Task: estimate the r2SCAN result for Ti4AlAsN2 [P-6m2].
Answer: absorption of a small sphere in water (400 to 700 nm) 14 μm²/μm³ and absorption of a small sphere in water (700 to 1350 nm) 5.1 μm²/μm³

Q: What does r2SCAN+rVV10 give for K4P3 [Cmcm]?
A: The absorption of a small sphere in water (400 to 700 nm) is 6.1 μm²/μm³ and the absorption of a small sphere in water (700 to 1350 nm) is 2.3 μm²/μm³.

Q: What does r2SCAN give for Gd$_3$Sn$_7$ [Cmmm, #65]?
A: The absorption of a small sphere in water (400 to 700 nm) is 13 μm²/μm³ and the absorption of a small sphere in water (700 to 1350 nm) is 3.8 μm²/μm³.

Q: What does r2SCAN+rVV10 give for Ca$_3$Y$_3$MgTe$_8$ [R$\bar{3}$m, #166]?
A: The absorption of a small sphere in water (400 to 700 nm) is 2.2 μm²/μm³ and the absorption of a small sphere in water (700 to 1350 nm) is 1.8 μm²/μm³.

Task: estimate the r2SCAN result for Mg$_5$ZnSn$_4$ [P4/mmm, #123].
Answer: absorption of a small sphere in water (400 to 700 nm) 10 μm²/μm³ and absorption of a small sphere in water (700 to 1350 nm) 0.68 μm²/μm³

Task: estimate the r2SCAN result for Zr$_3$NbO [Pm$\bar{3}$m, #221].
Answer: absorption of a small sphere in water (400 to 700 nm) 15 μm²/μm³ and absorption of a small sphere in water (700 to 1350 nm) 4.3 μm²/μm³

Task: estimate the r2SCAN result for NiCu$_2$ [Pnma, #62].
Answer: absorption of a small sphere in water (400 to 700 nm) 18 μm²/μm³ and absorption of a small sphere in water (700 to 1350 nm) 4.2 μm²/μm³

Q: What does r2SCAN give for CuAg2In4 [C2/m]?
A: The absorption of a small sphere in water (400 to 700 nm) is 9.4 μm²/μm³ and the absorption of a small sphere in water (700 to 1350 nm) is 2.0 μm²/μm³.

Q: What does r2SCAN give for Y$_2$PdPt$_3$In$_2$ [P3m1, #156]?
A: The absorption of a small sphere in water (400 to 700 nm) is 23 μm²/μm³ and the absorption of a small sphere in water (700 to 1350 nm) is 5.8 μm²/μm³.

Task: estimate the r2SCAN result for Hf$_3$Ti [Imm2, #44].
Answer: absorption of a small sphere in water (400 to 700 nm) 12 μm²/μm³ and absorption of a small sphere in water (700 to 1350 nm) 4.2 μm²/μm³

Task: estimate the r2SCAN result for Mg$_5$Au$_2$Ga$_5$ [C2/m, #12].
Answer: absorption of a small sphere in water (400 to 700 nm) 11 μm²/μm³ and absorption of a small sphere in water (700 to 1350 nm) 3.5 μm²/μm³

Task: estimate the r2SCAN result for Cu12Zn3Si [P4/mmm].
Answer: absorption of a small sphere in water (400 to 700 nm) 27 μm²/μm³ and absorption of a small sphere in water (700 to 1350 nm) 1.3 μm²/μm³

Q: What does r2SCAN give for CoRhSi [P4/nmm, #129]?
A: The absorption of a small sphere in water (400 to 700 nm) is 12 μm²/μm³ and the absorption of a small sphere in water (700 to 1350 nm) is 5.2 μm²/μm³.

Task: estimate the r2SCAN result for SrPtGe2 [Cmcm].
Answer: absorption of a small sphere in water (400 to 700 nm) 21 μm²/μm³ and absorption of a small sphere in water (700 to 1350 nm) 8.5 μm²/μm³

Task: estimate the r2SCAN result for Hf$_2$Pd$_2$Ag$_2$InAl [P$\bar{4}$m2, #115].
Answer: absorption of a small sphere in water (400 to 700 nm) 17 μm²/μm³ and absorption of a small sphere in water (700 to 1350 nm) 5.4 μm²/μm³

Q: What does r2SCAN give for AgGa$_7$Al$_3$ [P3m1, #156]?
A: The absorption of a small sphere in water (400 to 700 nm) is 4.7 μm²/μm³ and the absorption of a small sphere in water (700 to 1350 nm) is 1.4 μm²/μm³.

Task: estimate the r2SCAN result for TiRhZnIn [F-43m].
Answer: absorption of a small sphere in water (400 to 700 nm) 11 μm²/μm³ and absorption of a small sphere in water (700 to 1350 nm) 2.7 μm²/μm³

Q: What does r2SCAN give for Ni$_2$CoSb [P4/mmm, #123]?
A: The absorption of a small sphere in water (400 to 700 nm) is 17 μm²/μm³ and the absorption of a small sphere in water (700 to 1350 nm) is 4.7 μm²/μm³.

Q: What does r2SCAN give for ErMoB3 [P21/m]?
A: The absorption of a small sphere in water (400 to 700 nm) is 15 μm²/μm³ and the absorption of a small sphere in water (700 to 1350 nm) is 5.6 μm²/μm³.

Q: What does r2SCAN give for BaCoAl4 [Pmma]?
A: The absorption of a small sphere in water (400 to 700 nm) is 13 μm²/μm³ and the absorption of a small sphere in water (700 to 1350 nm) is 5.7 μm²/μm³.

Task: estimate the r2SCAN result for TiNbSi [P$\bar{6}$2m, #189].
Answer: absorption of a small sphere in water (400 to 700 nm) 14 μm²/μm³ and absorption of a small sphere in water (700 to 1350 nm) 3.3 μm²/μm³

Task: estimate the r2SCAN result for Ag$_5$(SeO$_4$)F$_2$ [Amm2, #38].
Answer: absorption of a small sphere in water (400 to 700 nm) 6.0 μm²/μm³ and absorption of a small sphere in water (700 to 1350 nm) 25 μm²/μm³

Task: estimate the r2SCAN result for TaNb4Rh5 [P4/mmm].
Answer: absorption of a small sphere in water (400 to 700 nm) 10 μm²/μm³ and absorption of a small sphere in water (700 to 1350 nm) 5.2 μm²/μm³

Task: estimate the r2SCAN result for BaInSn [Imm2, #44].
Answer: absorption of a small sphere in water (400 to 700 nm) 14 μm²/μm³ and absorption of a small sphere in water (700 to 1350 nm) 4.3 μm²/μm³

Task: estimate the r2SCAN result for YPdPt$_4$ [P$\bar{6}$m2, #187].
Answer: absorption of a small sphere in water (400 to 700 nm) 15 μm²/μm³ and absorption of a small sphere in water (700 to 1350 nm) 4.0 μm²/μm³

Q: What does r2SCAN give for Ca$_2$AgAu$_2$ [P4/mbm, #127]?
A: The absorption of a small sphere in water (400 to 700 nm) is 35 μm²/μm³ and the absorption of a small sphere in water (700 to 1350 nm) is 5.7 μm²/μm³.

Task: estimate the r2SCAN result for PdAg$_3$Au$_2$ [P6/mmm, #191].
Answer: absorption of a small sphere in water (400 to 700 nm) 26 μm²/μm³ and absorption of a small sphere in water (700 to 1350 nm) 4.7 μm²/μm³

Q: What does r2SCAN+rVV10 give for La$_4$BiSbS$_2$ [P2/m, #10]?
A: The absorption of a small sphere in water (400 to 700 nm) is 13 μm²/μm³ and the absorption of a small sphere in water (700 to 1350 nm) is 12 μm²/μm³.

Task: estimate the r2SCAN result for AgZn$_4$Ga$_3$ [C2/m, #12].
Answer: absorption of a small sphere in water (400 to 700 nm) 6.5 μm²/μm³ and absorption of a small sphere in water (700 to 1350 nm) 1.6 μm²/μm³

Task: estimate the r2SCAN result for ZrZnAl$_4$ [Cmmm, #65].
Answer: absorption of a small sphere in water (400 to 700 nm) 7.9 μm²/μm³ and absorption of a small sphere in water (700 to 1350 nm) 3.0 μm²/μm³

Q: What does r2SCAN give for Sr$_3$PdSn$_3$Ge$_2$ [P$\bar{6}$2m, #189]?
A: The absorption of a small sphere in water (400 to 700 nm) is 16 μm²/μm³ and the absorption of a small sphere in water (700 to 1350 nm) is 5.9 μm²/μm³.

Q: What does r2SCAN give for Ba$_2$Au$_3$Zn$_4$Ga [P$\bar{4}$m2, #115]?
A: The absorption of a small sphere in water (400 to 700 nm) is 20 μm²/μm³ and the absorption of a small sphere in water (700 to 1350 nm) is 4.4 μm²/μm³.